Computed values

InGa4P5 (R3m) / rev-vdW-DF2 / volume of the unit cell (hexagonal axes) 656.6 Å³ / number of formula units Z 3
Ru2TiGe (Fm-3m) / DFT-LDA / unit cell volume (Z = 4) 212.6 Å³
Bi7SbSe12 (Pm) / rev-vdW-DF2 / unit cell volume 564.6 Å³ / number of atoms in the cell 20
Mn2SeTe (P2/m) / r2SCAN meta-GGA / cell volume V 89.85 Å³ / number of formula units Z 1
Ti3Co4Rh2Sn3 (I4/mmm) / r2SCAN meta-GGA / unit cell volume 349.2 Å³ / number of atoms in the cell 24
CdHg4S5 (I-4m2) / DFT-LDA / cell volume V 494.2 Å³ / number of formula units Z 2
HfNbCu (P4/nmm) / r2SCAN meta-GGA / volume of the conventional unit cell 102.7 Å³ / number of atoms in the cell 6
ordered Sc0.5In0.5N (Pmmm) / r2SCAN meta-GGA / cell volume (12 atoms) 144.9 Å³
LiCdInTeSe2 (P1) / MACE-MPA-0 (machine-learned potential) / cell volume (12 atoms) 359.6 Å³
Cs2TlLaF6 (P21/c) / r2SCAN meta-GGA / unit cell volume (Z = 2) 477.0 Å³
TaVSe5 (Pm) / MACE-MPA-0+D3(BJ) (machine-learned potential) / volume of the unit cell (7 atoms) 189.1 Å³
Zr2Ir (I4/mcm) / DFT (PBEsol) / unit cell volume 236.2 Å³ / number of atoms in the cell 12